Calculated properties

* Bi2OSe2 (space group #129), at a pressure of 2 GPa: PET-MAD-S 1.6+D3(BJ) (machine-learned potential) volume 23.1 Å³ per atom